First-principles data

compound & space group & method & remark & total spin moment [μB/formula unit] \\
\hline
CrHfC & P3m1, #156 & PBEsol+SOC & another spin order may be lower & 0.88 \\
Mn2LaF11 & I4/mcm, #140 & r²SCAN & - & 0.00 \\
Fe3LaSrO7 & Cmm2, #35 & r2SCAN+U & - & 0.00 \\
NiCo6Ta & P4/mmm, #123 & r²SCAN & - & 8.6 \\
Sn7Al16ZnO32 & Pm, #6 & r2SCANh & - & 0.00 \\
Zn2Cr4CAs & P-3m1, #164 & PBEsol+SOC & another spin order may be lower & 0.76 \\
Ni2Pt3Mn & P2/m, #10 & WC & another spin order may be lower & 3.27 \\
K15CuSi16O16N16 & P1 & r²SCAN & - & 0.00 \\
Fe10O11 & P-1 & r2SCAN+U & - & 0.00 \\
2H-CoBaO3 & - & r2SCAN+U & the magnetic order is undecided & 1.0 \\
Pd3Sb4S4 & R3, #146 & r2SCAN+rVV10 & - & 0.00 \\
Mn7YO12 & Im-3, #204 & r2SCAN+U & - & 28.0 \\
K2TlCeSe4 & P2/m & r2SCAN+rVV10 & - & 0.71 \\
Ba2AcNbO6 & Fm-3m & r²SCAN & - & 0.00 \\
1T-GeS2 & P-3m1, #164 & HSE06+D3 & - & 0.00 \\
Os2Mn8SiGe & C2/m, #12 & HSEsol & another spin order may be lower & 29.74 \\
C6H5ON2Cl & P21/c, #14 & HSE06+D3 & - & 0.00 \\
TlPr3N & Pm-3m, #221 & r²SCAN & 4f moments left out & 0.00 \\
Sn2ZnRh4Fe & P4/mmm, #123 & r²SCAN & not the ground state & 4.14 \\
CrRb2Se3 & Cmcm, #63 & r2SCAN+rVV10 & - & 2.00 \\
CoPdGe & Pnma & PBEsol & the magnetic order is undecided & 0.22 \\
GaCoB & P2/c, #13 & r²SCAN & the magnetic order is undecided & 0.00 \\
Hf3N4 & P63/m, #176 & PBE & - & 0.00 \\
H3SiAsO6 & P1, #1 & r2SCAN+rVV10 & - & 0.00 \\